Simulation summary

compound  space group  functional  result
WN₂H  R3m, rhombohedral  DFT-r2SCAN  unit cell volume (hexagonal axes) 117.5 Å³; number of formula units Z 3
RuCa₂H₆  Fm3̄m, cubic  MACE-MPA-0 (machine-learned potential)  unit cell volume 379.5 Å³; number of formula units Z 4
rock-salt MnO  Fm-3m  DFT-r2SCAN  cell volume V (8 atoms) 86.00 Å³
AuLaO  P4/nmm, tetragonal  DFT-r2SCAN  unit cell volume 124.0 Å³; number of atoms in the cell 6
Au₅W  Cmmm, orthorhombic  optB86b-vdW  cell volume V 206.6 Å³; number of formula units Z 2
SnCdLi₂S₄  Pmn2₁, orthorhombic  DFT-r2SCAN  conventional cell volume 365.1 Å³; number of atoms in the cell 16
SnPb₂Se₃  Fmmm, orthorhombic  PET-OMAD-S (machine-learned potential)  unit cell volume 666.3 Å³; number of formula units Z 4
OsBaK₂O₆  R3̄, rhombohedral  DFT-r2SCAN  volume of the conventional unit cell (hexagonal axes) 502.8 Å³; number of atoms in the cell 30
MnBr₃  P3₁, trigonal  r²SCAN+rVV10  unit-cell volume (12 atoms) 319.6 Å³; volume per atom 26.63 Å³
ThY₃N₄  Pm3̄m, cubic  DFT-r2SCAN  conventional cell volume 123.3 Å³; number of formula units Z 1
CuCoW₂  Pmm2, orthorhombic  DFT-HSE06  unit cell volume 52.79 Å³; number of atoms in the cell 4; volume per atom 13.20 Å³
Cr₂K₂CsF₉  P6̄2c, hexagonal  PBE+U  cell volume (28 atoms) 490.6 Å³
KNaVF6  F-43m  DFT-PBE  unit cell volume (36 atoms) 591.0 Å³
Ga₄NAs₃  Pmm2, orthorhombic  DFT-PBEsol  conventional cell volume 154.8 Å³; number of atoms in the cell 8; volume per atom 19.35 Å³
TiLi₂O₂F  P3̄m1, trigonal  DFT-r2SCAN  unit cell volume (Z = 1) 52.62 Å³; volume per atom 8.770 Å³
GaBNAs  R3m, rhombohedral  DFT (LDA)  conventional cell volume (hexagonal axes, Z = 3) 149.1 Å³
Ir₈Fe₃  C2/m, monoclinic  DFT-PBEsol  unit cell volume (Z = 2) 292.5 Å³
Zn₃CdTe₄  Pm, monoclinic  DFT-PBEsol  volume of the conventional unit cell 233.8 Å³; number of formula units Z 1; volume per atom 29.23 Å³
W6Mn23  R-3m  DFT-r2SCAN  cell volume V (hexagonal axes) 1145 Å³; number of formula units Z 3
Se  Pm3̄m, cubic  DFT-PBEsol  cell volume V 21.62 Å³; number of atoms in the cell 1
Pb5SnTe6  C2/m  GFN1-xTB (tight binding)  conventional cell volume 700.6 Å³; number of formula units Z 2; volume per atom 29.19 Å³
Tl₂Si₂S₅  I4̄, tetragonal  DFT-r2SCAN  volume of the conventional unit cell (36 atoms) 1098 Å³; volume per atom 30.51 Å³
SrBaCs₂F₆  Fm3̄m, cubic  DFT-PBE  cell volume V 980.0 Å³; number of formula units Z 4; volume per atom 24.50 Å³
Ru₂YSi₂  I4/mmm, tetragonal  PET-OMAD-S (machine-learned potential)  cell volume 162.3 Å³; number of formula units Z 2; volume per atom 16.23 Å³